DFT results

formula	space group	system	functional	migration barrier [eV]
orthorhombic Zn2(TeO3)Br2	Pccn, #56	migration of the Zn vacancy, ion charge: 2, path: the easiest	r2SCAN+rVV10 on a learned potential's paths	0.61